## Cd3MgSe5TeZn2 (Cm)
PET-MAD-S 1.6+D3(BJ) (machine-learned potential) results
volume of the unit cell (24 atoms): 642.7 Å³

## Zr2SiGe3 (Cm)
PBEsol results
volume of the unit cell: 417.7 Å³
number of formula units Z: 4

## BiLi5S4 (R-3m)
r2SCAN+rVV10 results
volume of the unit cell (hexagonal axes, Z = 6): 1087 Å³

## LaLiPd (P-62m)
PBEsol results
volume of the unit cell: 194.3 Å³
number of formula units Z: 3
volume per atom: 21.59 Å³

## GaBAsSb (R3m)
LDA results
volume of the unit cell (hexagonal axes, 12 atoms): 227.8 Å³

## Ru2V (Pnma)
r2SCAN results
volume of the unit cell (Z = 4): 161.4 Å³

## SrBrCl (F-43m)
PET-OMAD-S (machine-learned potential) results
volume of the unit cell (Z = 4): 360.1 Å³
volume per atom: 30.01 Å³

## BaCa2Pb (Cmcm)
PET-OMat-S (machine-learned potential) results
volume of the unit cell (16 atoms): 660.6 Å³

## L21 AlNi2Zr
revTPSS results
volume of the unit cell (Z = 4): 222.7 Å³

## AlCuRh2 (Fm-3m)
OFR2 results
volume of the unit cell: 205.7 Å³
number of atoms in the cell: 16

## S2Se2Te2W3 (P3m1)
HSE06+D3 results
volume of the unit cell: 192.0 Å³
number of formula units Z: 1

## Ag3In (Pmmn)
PBEsol results
volume of the unit cell (8 atoms): 141.9 Å³

## ScZnAlC2 (P-4m2)
PBEsol results
volume of the unit cell (Z = 1): 65.80 Å³

## I2La (Fm-3m)
PET-MAD-S 1.6 (machine-learned potential) results
volume of the unit cell (Z = 4): 475.0 Å³

## AgInSn2Te4 (P2/m)
r2SCAN results
volume of the unit cell (8 atoms): 236.0 Å³
volume per atom: 29.50 Å³

## Au2SrZn2 (P4/nmm)
HSE06 results
volume of the unit cell: 218.6 Å³
number of formula units Z: 2
volume per atom: 21.86 Å³

## VSe2 (P-3m1)
LDA results
volume of the unit cell: 54.35 Å³
number of formula units Z: 1
volume per atom: 18.12 Å³

## Sc12Ir2Te3Se (P-6)
PET-OMAD-S (machine-learned potential) results
volume of the unit cell: 375.8 Å³
number of formula units Z: 1

## Ba2CuP2Pd (Amm2)
HSE06 results
volume of the unit cell: 287.0 Å³
number of atoms in the cell: 12
volume per atom: 23.91 Å³

## AsCa3Te (I4/mmm)
r2SCAN results
volume of the unit cell (20 atoms): 587.4 Å³

## AlBr6InNi (P2_1/m)
r2SCAN results
volume of the unit cell: 630.7 Å³
number of formula units Z: 2

## HfN2Ti (I4_1/amd)
r2SCAN+rVV10 results
volume of the unit cell: 169.3 Å³
number of formula units Z: 4

## CsPrTa2O7 (P4/mmm)
r2SCAN results
volume of the unit cell (11 atoms): 172.3 Å³

## RbAgC2 (P4/mmm)
SOGGA11 results
remark: doubtful: it relaxed to a cell whose proportions differ from the given one's by over 8%
volume of the unit cell: 134.4 Å³
number of formula units Z: 1

## ilmenite-type CoMnO3
r2SCAN+U results
volume of the unit cell (hexagonal axes): 290.7 Å³
number of atoms in the cell: 30

## Ca2LaO7Ti2 (I4/mmm)
r2SCAN+U results
volume of the unit cell (Z = 2): 298.6 Å³

## Al6Ca2Cu3Zn8 (P-1)
r2SCAN results
volume of the unit cell: 297.7 Å³
number of formula units Z: 1

## ordered AlAs0.5P0.5 (P3m1)
LDA+SOC results
volume of the unit cell (4 atoms): 84.55 Å³

## Cu2ZnGeTe4 (C2)
SevenNet-l3i5 (machine-learned potential) results
volume of the unit cell (Z = 2): 447.6 Å³

## B2Fe5Si (I4/mcm)
PBEsol results
volume of the unit cell: 299.7 Å³
number of formula units Z: 4

## CsScTe2 (Cmcm)
PBEsol results
volume of the unit cell: 551.6 Å³
number of formula units Z: 4

## CsHf8Sb4Te8 (P-6m2)
r2SCAN+rVV10 results
volume of the unit cell: 730.4 Å³
number of formula units Z: 1
volume per atom: 34.78 Å³